When Mg6Ag10In (P-31m) is calculated with r2SCAN meta-GGA, the Drude plasma frequency is 6.71 eV, the r.m.s. Fermi speed is 10.2 ×10⁵ m/s, the interconnect figure of merit ρλ is 11.8 ×10⁻¹⁶ Ω m², the smallest intraband plasma frequency is 6.65 eV, the largest principal value of ωp is 6.81 eV and the figure of merit ρλ along the optimal transport axis is 11.5 ×10⁻¹⁶ Ω m².
We ran r2SCAN meta-GGA on Fe6BP (C2) and found that its Drude plasma frequency is 2.75 eV, its r.m.s. Fermi speed is 2.48 ×10⁵ m/s, its interconnect figure of merit ρλ is 21.7 ×10⁻¹⁶ Ω m², its smallest intraband plasma frequency is 2.20 eV, its largest principal value of ωp is 3.28 eV and its figure of merit ρλ along the optimal transport axis is 16.6 ×10⁻¹⁶ Ω m².
When Y3Al2Si4 (C2/m) is calculated with r2SCAN meta-GGA, the Drude plasma frequency is 4.06 eV, the r.m.s. Fermi speed is 5.66 ×10⁵ m/s, the interconnect figure of merit ρλ is 18.0 ×10⁻¹⁶ Ω m², the smallest intraband plasma frequency is 3.42 eV, the largest principal value of ωp is 4.61 eV and the figure of merit ρλ along the optimal transport axis is 14.6 ×10⁻¹⁶ Ω m².
When LaRh12B6 (R-3m) is calculated with r2SCAN meta-GGA, the Drude plasma frequency is 3.16 eV, the r.m.s. Fermi speed is 2.61 ×10⁵ m/s, the interconnect figure of merit ρλ is 14.0 ×10⁻¹⁶ Ω m², the smallest intraband plasma frequency is 3.04 eV, the largest principal value of ωp is 3.40 eV and the figure of merit ρλ along the optimal transport axis is 13.9 ×10⁻¹⁶ Ω m².
When Ta3Pt5 (P4/mmm) is calculated with r2SCAN meta-GGA, the Drude plasma frequency is 3.27 eV, the r.m.s. Fermi speed is 3.28 ×10⁵ m/s, the interconnect figure of merit ρλ is 17.1 ×10⁻¹⁶ Ω m², the smallest intraband plasma frequency is 2.63 eV, the largest principal value of ωp is 3.54 eV and the figure of merit ρλ along the optimal transport axis is 15.3 ×10⁻¹⁶ Ω m².
When SrAlSb (Pnma) is calculated with r2SCAN+rVV10, the Drude plasma frequency is 0.78 eV, the r.m.s. Fermi speed is 3.16 ×10⁵ m/s, the interconnect figure of merit ρλ is 275 ×10⁻¹⁶ Ω m², the smallest intraband plasma frequency is 0.60 eV, the largest principal value of ωp is 1.02 eV and the figure of merit ρλ along the optimal transport axis is 165 ×10⁻¹⁶ Ω m².
When Mo9NiSi6 (I-42m) is calculated with r2SCAN meta-GGA, the Drude plasma frequency is 2.16 eV, the r.m.s. Fermi speed is 2.15 ×10⁵ m/s, the interconnect figure of merit ρλ is 25.5 ×10⁻¹⁶ Ω m², the smallest intraband plasma frequency is 1.91 eV, the largest principal value of ωp is 2.59 eV and the figure of merit ρλ along the optimal transport axis is 18.9 ×10⁻¹⁶ Ω m².
When Ti5MnAl2 (I4/mmm) is calculated with r2SCAN meta-GGA, the Drude plasma frequency is 2.93 eV, the r.m.s. Fermi speed is 3.37 ×10⁵ m/s, the interconnect figure of merit ρλ is 19.8 ×10⁻¹⁶ Ω m², the smallest intraband plasma frequency is 2.23 eV, the largest principal value of ωp is 3.23 eV and the figure of merit ρλ along the optimal transport axis is 16.5 ×10⁻¹⁶ Ω m².
When Zr3P2 (Pnma) is calculated with r2SCAN meta-GGA, the Drude plasma frequency is 2.19 eV, the r.m.s. Fermi speed is 2.67 ×10⁵ m/s, the interconnect figure of merit ρλ is 30.8 ×10⁻¹⁶ Ω m², the smallest intraband plasma frequency is 1.78 eV, the largest principal value of ωp is 2.53 eV and the figure of merit ρλ along the optimal transport axis is 26.3 ×10⁻¹⁶ Ω m².
When MgNbRu2 (Fm-3m) is calculated with r2SCAN meta-GGA, the Drude plasma frequency is 5.03 eV, the r.m.s. Fermi speed is 4.62 ×10⁵ m/s and the interconnect figure of merit ρλ is 9.43 ×10⁻¹⁶ Ω m².
When CuAu4Si (P-1) is calculated with r2SCAN meta-GGA, the Drude plasma frequency is 5.12 eV, the r.m.s. Fermi speed is 8.00 ×10⁵ m/s, the interconnect figure of merit ρλ is 15.7 ×10⁻¹⁶ Ω m², the smallest intraband plasma frequency is 4.12 eV, the largest principal value of ωp is 6.20 eV and the figure of merit ρλ along the optimal transport axis is 11.2 ×10⁻¹⁶ Ω m².
We ran r2SCAN meta-GGA on TiVRh6 (P4/mmm) and found that its Drude plasma frequency is 5.66 eV, its r.m.s. Fermi speed is 5.41 ×10⁵ m/s, its interconnect figure of merit ρλ is 8.91 ×10⁻¹⁶ Ω m², its smallest intraband plasma frequency is 5.20 eV, its largest principal value of ωp is 5.87 eV and its figure of merit ρλ along the optimal transport axis is 8.28 ×10⁻¹⁶ Ω m².
We ran r2SCAN meta-GGA on Ba2Au3Ga (Pmm2) and found that its Drude plasma frequency is 3.77 eV, its r.m.s. Fermi speed is 5.34 ×10⁵ m/s, its interconnect figure of merit ρλ is 20.0 ×10⁻¹⁶ Ω m², its smallest intraband plasma frequency is 3.25 eV, its largest principal value of ωp is 4.29 eV and its figure of merit ρλ along the optimal transport axis is 16.1 ×10⁻¹⁶ Ω m².
We ran r2SCAN meta-GGA on CaLa2Ga3 (P4/mmm) and found that its Drude plasma frequency is 3.82 eV, its r.m.s. Fermi speed is 4.23 ×10⁵ m/s, its interconnect figure of merit ρλ is 17.6 ×10⁻¹⁶ Ω m², its smallest intraband plasma frequency is 3.73 eV, its largest principal value of ωp is 3.86 eV and its figure of merit ρλ along the optimal transport axis is 17.2 ×10⁻¹⁶ Ω m².
We ran r2SCAN meta-GGA on GdNiZn (P-62m) and found that its Drude plasma frequency is 2.84 eV, its r.m.s. Fermi speed is 2.83 ×10⁵ m/s, its interconnect figure of merit ρλ is 19.1 ×10⁻¹⁶ Ω m², its smallest intraband plasma frequency is 2.41 eV, its largest principal value of ωp is 3.54 eV and its figure of merit ρλ along the optimal transport axis is 13.4 ×10⁻¹⁶ Ω m².
When Ba2RhIrZn6 (R-3m) is calculated with r2SCAN meta-GGA, the Drude plasma frequency is 3.01 eV, the r.m.s. Fermi speed is 3.95 ×10⁵ m/s, the interconnect figure of merit ρλ is 24.7 ×10⁻¹⁶ Ω m², the smallest intraband plasma frequency is 2.89 eV, the largest principal value of ωp is 3.25 eV and the figure of merit ρλ along the optimal transport axis is 21.7 ×10⁻¹⁶ Ω m².
When V4CrRu3 (Pmmm) is calculated with r2SCAN meta-GGA, the Drude plasma frequency is 4.91 eV, the r.m.s. Fermi speed is 3.94 ×10⁵ m/s, the interconnect figure of merit ρλ is 8.94 ×10⁻¹⁶ Ω m², the smallest intraband plasma frequency is 4.34 eV, the largest principal value of ωp is 5.32 eV and the figure of merit ρλ along the optimal transport axis is 7.60 ×10⁻¹⁶ Ω m².
We ran r2SCAN meta-GGA on ScMg2Pd3 (Cmmm) and found that its Drude plasma frequency is 5.12 eV, its r.m.s. Fermi speed is 6.15 ×10⁵ m/s, its interconnect figure of merit ρλ is 12.9 ×10⁻¹⁶ Ω m², its smallest intraband plasma frequency is 3.68 eV, its largest principal value of ωp is 5.80 eV and its figure of merit ρλ along the optimal transport axis is 11.1 ×10⁻¹⁶ Ω m².
When Sr8SbAs5 (I-4) is calculated with r2SCAN+rVV10, the Drude plasma frequency is 1.68 eV, the r.m.s. Fermi speed is 1.89 ×10⁵ m/s, the interconnect figure of merit ρλ is 37.9 ×10⁻¹⁶ Ω m², the smallest intraband plasma frequency is 1.67 eV, the largest principal value of ωp is 1.69 eV and the figure of merit ρλ along the optimal transport axis is 37.5 ×10⁻¹⁶ Ω m².
We ran r2SCAN meta-GGA on W2Mn3Si (P63/mmc) and found that its Drude plasma frequency is 1.92 eV, its r.m.s. Fermi speed is 1.99 ×10⁵ m/s, its interconnect figure of merit ρλ is 28.8 ×10⁻¹⁶ Ω m², its smallest intraband plasma frequency is 1.79 eV, its largest principal value of ωp is 2.17 eV and its figure of merit ρλ along the optimal transport axis is 23.4 ×10⁻¹⁶ Ω m².
When TaNb12Pt3 (Pmmm) is calculated with r2SCAN meta-GGA, the Drude plasma frequency is 2.49 eV, the r.m.s. Fermi speed is 2.10 ×10⁵ m/s, the interconnect figure of merit ρλ is 18.7 ×10⁻¹⁶ Ω m², the smallest intraband plasma frequency is 2.09 eV, the largest principal value of ωp is 2.85 eV and the figure of merit ρλ along the optimal transport axis is 15.1 ×10⁻¹⁶ Ω m².
When CoFeRhS4 (P4122) is calculated with r2SCAN meta-GGA, the Drude plasma frequency is 0.39 eV, the r.m.s. Fermi speed is 1.30 ×10⁵ m/s, the interconnect figure of merit ρλ is 534 ×10⁻¹⁶ Ω m², the smallest intraband plasma frequency is 0.30 eV, the largest principal value of ωp is 0.52 eV and the figure of merit ρλ along the optimal transport axis is 341 ×10⁻¹⁶ Ω m².
We ran r2SCAN meta-GGA on Co3NiSb12 (R-3) and found that its Drude plasma frequency is 1.73 eV, its r.m.s. Fermi speed is 3.07 ×10⁵ m/s, its interconnect figure of merit ρλ is 55.2 ×10⁻¹⁶ Ω m², its smallest intraband plasma frequency is 1.59 eV, its largest principal value of ωp is 1.80 eV and its figure of merit ρλ along the optimal transport axis is 51.8 ×10⁻¹⁶ Ω m².
When ikunolite (Bi4S3) is calculated with r2SCAN+rVV10, the Drude plasma frequency is 1.61 eV, the r.m.s. Fermi speed is 4.85 ×10⁵ m/s, the interconnect figure of merit ρλ is 97.5 ×10⁻¹⁶ Ω m², the smallest intraband plasma frequency is 0.88 eV, the largest principal value of ωp is 1.87 eV and the figure of merit ρλ along the optimal transport axis is 72.7 ×10⁻¹⁶ Ω m².